{"compound": "Mg2PSe", "space_group": "R3m, #160", "method": "r²SCAN", "K/G": 1.74, "longitudinal sound velocity [km/s]": 5.96, "transverse sound velocity [km/s]": 3.40, "average sound speed v_avg [km/s]": 3.78, "Debye temperature T_D [K]": 417, "minimum lattice contribution to the thermal conductivity [W/(m·K)]": 0.98}